Computed values

r2SCAN gives Na5AgGe2S7 (C2/c) a root mean square displacement (RMSD) of Ge along the crystallographic a axis at 298 K of 0.113 Å, an RMS atomic displacement (Ge, b axis, 298 K) of 0.104 Å, a Ge c-axis RMS displacement at 298 K of 0.109 Å, a root mean square displacement (RMSD) of S along the crystallographic a axis at 298 K of 0.142 Å, an RMS atomic displacement (S, b axis, 298 K) of 0.121 Å and a S c-axis RMS displacement at 298 K of 0.133 Å.
r²SCAN+U predicts that monoclinic Mg2CoTa2O8 (C2/c, no. 15) has a root mean square displacement (RMSD) of Ta along the crystallographic a axis at 298 K of 0.061 Å, an RMS atomic displacement (Ta, b axis, 298 K) of 0.061 Å, a Ta c-axis RMS displacement at 298 K of 0.058 Å, a root mean square displacement (RMSD) of O along the crystallographic a axis at 298 K of 0.079 Å, an RMS atomic displacement (O, b axis, 298 K) of 0.076 Å and an O c-axis RMS displacement at 298 K of 0.074 Å.
r²SCAN+rVV10 gives tetragonal BiIn2S4 (P4/nnc, no. 126) a Bi c-axis RMS displacement at 298 K of 0.119 Å, a Bi RMS displacement ⊥ c at 298 K of 0.121 Å, an In c-axis RMS displacement at 298 K of 0.094 Å, an In RMS displacement ⊥ c at 298 K of 0.149 Å, a S c-axis RMS displacement at 298 K of 0.126 Å and a S RMS displacement ⊥ c at 298 K of 0.125 Å.
r2SCAN gives orthorhombic SrGa4O7 (Pmn21, no. 31) a root mean square displacement (RMSD) of Sr along the crystallographic a axis at 298 K of 0.131 Å, an RMS atomic displacement (Sr, b axis, 298 K) of 0.143 Å, a Sr c-axis RMS displacement at 298 K of 0.129 Å, a root mean square displacement (RMSD) of Ga along the crystallographic a axis at 298 K of 0.083 Å, an RMS atomic displacement (Ga, b axis, 298 K) of 0.095 Å and a Ga c-axis RMS displacement at 298 K of 0.091 Å.
r2SCAN predicts that GaCr3HfSe8 (R3m) has a Se c-axis RMS displacement at 298 K of 0.090 Å and a Se RMS displacement ⊥ c at 298 K of 0.088 Å.
r2SCAN gives hexagonal TiAs (P63/mmc, no. 194) a Ti c-axis RMS displacement at 298 K of 0.066 Å, a Ti RMS displacement ⊥ c at 298 K of 0.078 Å, an As c-axis RMS displacement at 298 K of 0.068 Å and an As RMS displacement ⊥ c at 298 K of 0.066 Å.
r²SCAN+rVV10 gives trigonal Ca2Al2Se5 (P-3m1, no. 164) a Ca c-axis RMS displacement at 298 K of 0.110 Å, a Ca RMS displacement ⊥ c at 298 K of 0.101 Å, an Al c-axis RMS displacement at 298 K of 0.105 Å, an Al RMS displacement ⊥ c at 298 K of 0.103 Å, a Se c-axis RMS displacement at 298 K of 0.103 Å and a Se RMS displacement ⊥ c at 298 K of 0.105 Å.
r2SCAN predicts that CuInSiS4 (I-4) has a Cu c-axis RMS displacement at 298 K of 0.126 Å, a Cu RMS displacement ⊥ c at 298 K of 0.128 Å, an In c-axis RMS displacement at 298 K of 0.113 Å, an In RMS displacement ⊥ c at 298 K of 0.100 Å, a Si c-axis RMS displacement at 298 K of 0.089 Å and a Si RMS displacement ⊥ c at 298 K of 0.095 Å.
r²SCAN+U predicts that orthorhombic CrAsO4 (Imma, no. 74) has a root mean square displacement (RMSD) of O along the crystallographic a axis at 298 K of 0.092 Å, an RMS atomic displacement (O, b axis, 298 K) of 0.077 Å and an O c-axis RMS displacement at 298 K of 0.080 Å.
r²SCAN+U gives LiCaCrF6 (P-31c) a F c-axis RMS displacement at 298 K of 0.117 Å and a F RMS displacement ⊥ c at 298 K of 0.109 Å.
r²SCAN+rVV10 gives tetragonal BaCa3Se4 (P4/mmm, no. 123) a Ba c-axis RMS displacement at 298 K of 0.102 Å, a Ba RMS displacement ⊥ c at 298 K of 0.088 Å, a Ca c-axis RMS displacement at 298 K of 0.099 Å, a Ca RMS displacement ⊥ c at 298 K of 0.113 Å, a Se c-axis RMS displacement at 298 K of 0.109 Å and a Se RMS displacement ⊥ c at 298 K of 0.102 Å.
r²SCAN+rVV10 predicts that (HNO3)(XeF2) (Pnma) has a root mean square displacement (RMSD) of F along the crystallographic a axis at 298 K of 0.172 Å, an RMS atomic displacement (F, b axis, 298 K) of 0.210 Å and a F c-axis RMS displacement at 298 K of 0.188 Å.